DFT results

| Crystal | Symmetry | Functional | Result |
|---|---|---|---|
| CsFeGeO4 | Cm | PBE | unit cell volume 281.1 Å³; number of atoms in the cell 14; volume per atom 20.08 Å³ |
| F2 H1 Mn2 O3 P1 | Pnma, #62 | r2SCAN+U | unit cell volume 429.5 Å³; number of atoms in the cell 36 |
| Mg2 Te3 Zn1 | Cmc2₁, #36 | r2SCAN+rVV10 | unit cell volume 758.9 Å³; number of formula units Z 4 |
| Sm2O2Se | P-3m1 | HSE06+D3 | unit cell volume (Z = 1) 89.75 Å³ |
| B2 Np1 Pt6 | P6/mmm, #191 | r2SCAN | unit cell volume (9 atoms) 149.6 Å³; volume per atom 16.62 Å³ |
| Mn1 Rb4 Se3 | Cc, #9 | r2SCAN | unit cell volume 1381 Å³; number of atoms in the cell 32 |
| Hf1 N2 Ta1 | Pbcm, #57 | PBEsol | unit cell volume 174.2 Å³; number of formula units Z 4 |
| Au7 Ni1 | I4/mmm, #139 | PBEsol | unit cell volume 260.2 Å³; number of atoms in the cell 16 |
| Co2 La1 Ru1 | R3m, #160 | r2SCAN | unit cell volume (hexagonal axes) 231.7 Å³; number of atoms in the cell 12; volume per atom 19.31 Å³ |
| Ag1 Cu1 Ga2 Ta4 | Pm, #6 | PET-OMat-S (machine-learned potential) | unit cell volume (Z = 1) 135.6 Å³ |
| Ba1 Dy1 La1 Mg1 S5 | Cmc2₁, #36 | PBE | unit cell volume (36 atoms) 888.8 Å³ |
| Ag5 Bi3 Sr1 | Cmcm, #63 | r2SCAN | unit cell volume (36 atoms) 920.9 Å³ |